When orthorhombic CaRhAl in Pbcm, No. 57 is calculated with DFT-r2SCAN, the conventional cell volume is 242.4 Å³ and the number of formula units Z is 4.

We ran PET-MAD-S 1.6 (machine-learned potential) on hexagonal Ta2NbN3 in P-62m, No. 189 and found that its unit cell volume (Z = 1) is 68.53 Å³.

We ran DFT-HSE06 on CdHg3ZnTe5 in R3m and found that its cell volume V (hexagonal axes) is 1021 Å³, its number of atoms in the cell is 30 and its volume per atom is 34.04 Å³.

When hexagonal GaS in P63mc, No. 186 is calculated with PBE+D3(BJ), the volume of the conventional unit cell (16 atoms) is 344.3 Å³ and the volume per atom is 21.52 Å³.

When tetragonal K3Ti2V2F13 in I4/mmm, No. 139 is calculated with r2SCAN+U, the unit cell volume is 534.8 Å³ and the number of formula units Z is 2.

When trigonal CsAgPuCl6 in P-31c, No. 163 is calculated with r2SCAN+rVV10, the volume of the conventional unit cell (18 atoms) is 628.6 Å³.

When monoclinic GaY2BN4 in Cm, No. 8 is calculated with PET-OMat-S (machine-learned potential), the volume of the unit cell (16 atoms) is 260.9 Å³.

When monoclinic PdF4 in C2, No. 5 is calculated with r2SCAN+rVV10, the cell volume V (Z = 4) is 240.4 Å³.

When tetragonal Cu2WSe4 in I-42m, No. 121 is calculated with DFT-r2SCAN, the cell volume V is 347.3 Å³, the number of atoms in the cell is 14 and the volume per atom is 24.81 Å³.

When monoclinic Mg2ZnBeTe4 in Pc, No. 7 is calculated with r2SCAN+rVV10, the unit cell volume is 465.9 Å³ and the number of formula units Z is 2.

We ran GFN1-xTB (tight binding) on orthorhombic AlGa3P3As in Amm2, No. 38 and found that its volume of the unit cell is 358.8 Å³ and its number of formula units Z is 2.

We ran DFT-r2SCAN on rhombohedral MgZn6O7 in R3m, No. 160 and found that its cell volume V (hexagonal axes) is 495.6 Å³ and its number of atoms in the cell is 42.

We ran DFT-r2SCAN on CsSc16N16 in Cmmm and found that its unit cell volume is 902.2 Å³ and its number of atoms in the cell is 66.

When monoclinic Sn4Si4C5Ge3 in Pm, No. 6 is calculated with DFT-PBEsol, the unit-cell volume (Z = 1) is 269.2 Å³ and the volume per atom is 16.82 Å³.

We ran r2SCAN+rVV10 on orthorhombic Ba2Si2P in Fmmm, No. 69 and found that its unit-cell volume (40 atoms) is 1206 Å³.

We ran r2SCAN+rVV10 on TaO2I in Imm2 and found that its volume of the conventional unit cell (16 atoms) is 317.8 Å³.